## BiPTe2I2 in Pm
r2SCAN+D3(BJ) results
mean first-shell distance at the Te site: 2.754 Å